DFT results

Ag₂MgP₂S₆ (C2/c) by HSE06 => calculated energy band gap 3.5 eV
Ba₂Mg(BO₃)₂(011̄5) slab (R3̄m), terminated by O over 2 O, from the bulk band edges by HSE06 => surface ionisation energy 5.9 eV